Calculated properties

Calculations on the Ti6Co16Si7 (111) surface (space group Fm-3m, No. 225) (top layer Co, then 3 Co, 3 Ti, 3 Co and Co) with r²SCAN yield a work function Φ of 4.09 eV.
Calculations on 1L-MoO3/1L-SiH with r²SCAN+rVV10 (remark: unreliable, as it has next to no gap) yield a binding energy per unit area of 10.0 meV/Å^2, a d_int of 2.35 Å and an interface dipole potential step of 1.63 eV.